Computed values

We ran rSCAN on NiO (Pm-3m) (remark: not the ground state) and found that its net magnetic moment is 2.0 μB/formula unit. When RhAsSe (P213) is calculated with DFT (r2SCAN), the net magnetic moment is 0.00 μB/formula unit. We ran MS2 on FeCoB2 (No. 38) (remark: other calculations of this phase find no net moment) and found that its net magnetic moment is 1.68 μB/formula unit. We ran DFT (r2SCAN) on ScV(BO3)2 (R-3) (remark: the magnetic order is undecided) and found that its net magnetic moment is 2.0 μB/formula unit. We ran DFT (r2SCAN) on RbGeCl3 (R3c) and found that its net magnetic moment is 0.00 μB/formula unit. When Au2TiAl (P4/mmm) is calculated with DFT (r2SCAN), the net magnetic moment is 1.11 μB/formula unit. When Mn2Pt6B (No. 225) is calculated with DFT (r2SCAN) (remark: the magnetic order is undecided), the net magnetic moment is 9.70 μB/formula unit. When B-type holmium sesquioxide is calculated with hybrid DFT (HSE06) (remark: 4f moments left out), the net magnetic moment is 0.00 μB/formula unit. We ran r2SCAN+rVV10 on TiFe2In (No. 123) (remark: doubtful) and found that its net magnetic moment is 3.84 μB/formula unit. We ran DFT (r2SCAN) on Cs5Co9CuAs10 (No. 82) and found that its net magnetic moment is 0.00 μB/formula unit. When chromous fluoride (CrF2) (No. 14) is calculated with r2SCAN+U, the net magnetic moment is 4.00 μB/formula unit. When MnFe7N2 (No. 139) is calculated with PBEsol+SOC (remark: not the ground state), the net magnetic moment is 19.95 μB/formula unit. When BaAg4Te3 (Cm) is calculated with r2SCAN+rVV10, the net magnetic moment is 0.00 μB/formula unit. We ran DFT (r2SCAN) on LaIr3 (No. 166) and found that its net magnetic moment is 0.00 μB/formula unit. When Co7Ir (P-6m2) is calculated with BEEF-vdW, the net magnetic moment is 12.01 μB/formula unit. We ran r2SCAN+rVV10 on potassium lutetium sulfide (KLuS2) (No. 166) and found that its net magnetic moment is 0.00 μB/formula unit. When BaNd2ZnO5 (No. 140) is calculated with r2SCAN+rVV10 (remark: 4f moments left out), the net magnetic moment is 0.00 μB/formula unit. When AuMnSi (No. 216) is calculated with DFT (PBE) (remark: another spin order may be lower), the net magnetic moment is 4.00 μB/formula unit. When Li2BaGeS4 (No. 121) is calculated with DFT (r2SCAN), the net magnetic moment is 0.00 μB/formula unit. We ran r2SCAN+D4 on C5H7S2Br (No. 2) and found that its net magnetic moment is 0.00 μB/formula unit. When Ca2PtSi2 (Immm) is calculated with DFT (r2SCAN), the net magnetic moment is 0.00 μB/formula unit. We ran DFT (r2SCAN) on FeCo2Pt (No. 47) (remark: another spin order may be lower) and found that its net magnetic moment is 6.99 μB/formula unit. We ran DFT (PBE) on FeNi3B4 (No. 6) (remark: another spin order may be lower) and found that its net magnetic moment is 0.68 μB/formula unit. When BaCu3AsS (P3m1) is calculated with DFT (r2SCAN), the net magnetic moment is 0.00 μB/formula unit. We ran r2SCAN+U on Be2Fe(PO4)2 (No. 5) (remark: the magnetic order is undecided) and found that its net magnetic moment is 4.00 μB/formula unit. When FeMoF6 (No. 12) is calculated with r2SCAN+U (remark: the magnetic order is undecided), the net magnetic moment is 0.67 μB/formula unit. We ran DFT (r2SCAN) on MnNiZn (No. 107) and found that its net magnetic moment is 4.32 μB/formula unit. When LiRhPtGa (No. 216) is calculated with DFT (r2SCAN), the net magnetic moment is 0.00 μB/formula unit. We ran AM05 on LaTi2Al20 (No. 227) and found that its net magnetic moment is 0.00 μB/formula unit. We ran DFT (r2SCAN) on Zr2SiC (No. 194) and found that its net magnetic moment is 0.00 μB/formula unit. We ran PBE+U on KCr4V3O12 (No. 148) (remark: another spin order may be lower) and found that its net magnetic moment is 16.0 μB/formula unit. We ran HSEsol on cesium dichloroiodate (CsICl2) (No. 166) and found that its net magnetic moment is 0.00 μB/formula unit.